With r2SCAN, we obtain for LuNi7O12 (#204) a magnetic moment of 6.79 μB/formula unit.
With r2SCAN, we obtain for Fe3Al (Fm-3m) a magnetic moment per formula unit of 7.43 μB.
With r²SCAN+U, we obtain for Fe2SiO4 (P21/m) a total magnetic moment of 0.00 μB per formula unit.
With PBE, we obtain for GdMg9 (R-3m) a magnetic moment per formula unit of 0.00 μB.
Calculations on K2BeVSe4 (Fddd) with r²SCAN+rVV10 yield a total spin moment of 1.00 μB/formula unit.
With r2SCAN, we obtain for MgRuO4 (#13) a magnetic moment per formula unit of 0.00 μB.
Calculations on Co2GaSe4 (Fd-3m) with r2SCAN yield a net moment of 1.00 μB/formula unit.
Calculations on SrCa3Sn4O12 (Pm) with r2SCAN yield a total spin moment per formula unit of 0.00 μB.
Calculations on NdIr2 (Fd-3m) with PBEsol+SOC (remark: other calculations of this phase find no net moment) yield a total magnetic moment per formula unit of 2.95 μB.
With r²SCAN+rVV10, we obtain for diantimony trisulfide (#166) a total magnetic moment of 0.00 μB/formula unit.
Calculations on Zr3O (#167) with r2SCAN yield a net magnetic moment of 0.00 μB/formula unit.
Calculations on disodium acetylide (#194) with r2SCAN yield a magnetic moment of 0.00 μB/formula unit.
Calculations on CeCo9Ge4 (#140) with r2SCAN (remark: the magnetic order is undecided) yield a net magnetic moment of 13.93 μB/formula unit.
With r2SCAN, we obtain for Ag2Cu2Ga6O9 (#11) a magnetic moment of 0.00 μB/formula unit.
With rev-vdW-DF2, we obtain for Pt2B (#58) a net magnetic moment of 0.00 μB per formula unit.
With r2SCAN, we obtain for Th3PaC4 (#65) a magnetic moment per formula unit of 0.00 μB.